DFT results

When Hf$_{2}$B$_{2}$O$_{7}$ (Pnma, no. 62) is calculated with r²SCAN, the net magnetic moment is 0.00 μB per formula unit.

We ran r²SCAN on NaPr2RuO6 (P21/c) (remark: 4f moments left out) and found that its net magnetic moment is 0.00 μB per formula unit.

We ran r²SCAN on PtAg3 (Pm-3m) and found that its net magnetic moment is 0.00 μB per formula unit.

When beta-NaFeO2-type zinc germanium nitride is calculated with r2SCAN+rVV10, the net magnetic moment is 0.00 μB per formula unit.